According to r²SCAN+rVV10, triclinic HfZrO₄(101) grown on Pt(100) (remark: this method missed its lab check) has an out-of-plane ε∞ of the film of 4.57.
At the r²SCAN+rVV10 level, Ca(OH)₂(0001) grown on TiN(100) (remark: this method missed its lab check) shows an out-of-plane ε∞ of the film of 2.49.
At the r²SCAN+rVV10 level, SiO₂(100) (I4̄2d) grown on 1L MoSe₂ (remark: this method missed its lab check) shows an out-of-plane ε∞ of the film of 2.20.